[r2SCAN] intermetallic Ru2TaSn in I4/mmm, #139: volume of the unit cell = 128.5 Å³, number of atoms in the cell = 8, volume per atom = 16.06 Å³
[PBEsol] Cu2BiLaO2Te2 in P4mm, #99: cell volume V (8 atoms) = 154.8 Å³
[SevenNet-l3i5 (machine-learned potential)] strontium hafnium zirconium nitride Sr2HfZrN4 in C2/m, #12: unit-cell volume = 234.2 Å³, number of formula units Z = 2
[r2SCAN] titanium antimonide TiSb in P2_13, #198: unit cell volume = 156.8 Å³, number of atoms in the cell = 8
[PBEsol] SnGe3Si10 in R3m: unit-cell volume (hexagonal axes) = 899.5 Å³, number of atoms in the cell = 42, volume per atom = 21.42 Å³
[r2SCAN+rVV10] Ti3CSb in Pnma, #62: unit cell volume (20 atoms) = 300.6 Å³
[EAM (force field)] intermetallic Fe3Pt6Ni2Ag in C2/m, #12: unit cell volume = 318.0 Å³, number of formula units Z = 2
[r2SCAN] intermetallic Co2Pd2Pt3 in C2/m, #12: unit cell volume = 198.2 Å³, number of formula units Z = 2
[LAK] Ga2AlAsSb2 in P3m1: volume of the unit cell = 170.9 Å³, number of formula units Z = 1
[LDA] intermetallic Ba2ZnSn in Imm2, #44: volume of the unit cell = 243.7 Å³, number of formula units Z = 2
[r2SCAN] intermetallic GdFeCo in Imma, #74: volume of the unit cell = 196.2 Å³, number of atoms in the cell = 12
[r2SCAN+rVV10] indium gallium sulfide InGa3S5 in P2_1, #4: conventional cell volume = 413.8 Å³, number of atoms in the cell = 18